Calculated properties

| formula | space group | method | result |
|---|---|---|---|
| SnSb2Se5 | P1 | r2SCAN+rVV10 | single-layer thickness (outermost atoms, center to center) 3.76 Å; basal spacing of the crystal 5.45 Å; nearest atom-pair distance across the interlayer gap 3.25 Å |
| Cu2Se | C2/m | r2SCAN+rVV10 | single-layer thickness (outermost atoms, center to center) 3.96 Å; basal spacing of the crystal 6.78 Å; nearest atom-pair distance across the interlayer gap 3.67 Å |
| I6 Li2 Se1 | R-3 | r2SCAN+rVV10 | single-layer thickness (outermost atoms, center to center) 3.31 Å; single-layer strain on separation from the parent crystal 0.0 %; basal spacing of the crystal 6.67 Å; nearest atom-pair distance across the interlayer gap 4.12 Å |